DFT results

- rhombohedral FrLuSe$_{2}$ (francium lutetium selenide) [R$\bar{3}$m]: PET-MAD-S 1.6 (machine-learned potential) formation energy -1.8 eV per atom
- monoclinic CdSnGeZnO$_{4}$ [Pm]: optB88-vdW formation energy -1.4 eV per atom
- monoclinic C$_{14}$H$_{13}$NOS [P2$_{1}$]: r2SCAN+rVV10 formation energy 0.0 eV per atom
- orthorhombic AsP [Pnma]: r2SCAN+D4 formation energy 0.0 eV per atom
- Pt4Au2Ag3 [C2/m]: PBEsol formation energy 0.0 eV per atom
- cubic CO$_{2}$ [Fm$\bar{3}$m]: r2SCAN+rVV10 formation energy 2.4 eV per atom
- monoclinic TiTa$_{3}$C (titanium tantalum carbide) [P2$_{1}$/m]: r2SCAN formation energy -0.4 eV per atom
- orthorhombic Er$_{6}$Ni$_{2}$Sn intermetallic [Immm]: r2SCAN formation energy -0.5 eV per atom
- rhombohedral CsBa$_{2}$IO$_{6}$ [R$\bar{3}$]: r2SCAN formation energy -1.8 eV per atom
- monoclinic Zr$_{2}$TaC$_{2}$ (zirconium tantalum carbide) [C2/c]: PET-OMat-S (machine-learned potential) formation energy -0.8 eV per atom
- orthorhombic ordered MoAs$_{0.5}$P$_{0.5}$ [Imm2]: r2SCAN formation energy -0.4 eV per atom
- Mg12C15H16I8Br16 [P1]: r2SCAN formation energy -0.9 eV per atom
- triclinic Al$_{2}$NbO$_{5}$ (aluminum niobium oxide) [P$\bar{1}$]: r2SCAN formation energy -3.0 eV per atom
- Cs4Hg2PbSn [Amm2]: r2SCAN formation energy -0.3 eV per atom
- hexagonal LiY$_{3}$SiS$_{7}$ [P6$_{3}$]: r2SCAN formation energy -1.9 eV per atom
- tetragonal Hf$_{6}$MoPd intermetallic [I4/mmm]: r2SCAN formation energy -0.1 eV per atom
- SnPbGe4S2Te4 [Cm]: LDA (remark: doubtful: it includes the strain energy of another functional's geometry) formation energy -0.2 eV per atom
- tetragonal AgPb$_{2}$Cl$_{6}$ (silver lead chloride) [P4$_{2}$/mnm]: r2SCAN+rVV10 formation energy -1.1 eV per atom
- monoclinic CaMgAuAl intermetallic [C2/m]: r2SCAN formation energy -0.6 eV per atom
- tetragonal LaRh$_{2}$SbAs [P4/nmm]: r2SCAN formation energy -1.0 eV per atom
- scandium rhodium copper boride ScRh2CuB [P4/mmm]: r2SCAN formation energy -0.6 eV per atom
- hexagonal LaCu$_{2}$ intermetallic [P6/mmm]: r2SCAN+rVV10 formation energy -0.2 eV per atom
- tetragonal VZnAl$_{2}$ intermetallic [I$\bar{4}$m2]: PBEsol formation energy -0.2 eV per atom
- monoclinic Mg$_{2}$ScSe$_{3}$ (magnesium scandium selenide) [C2/m]: r2SCAN formation energy -1.5 eV per atom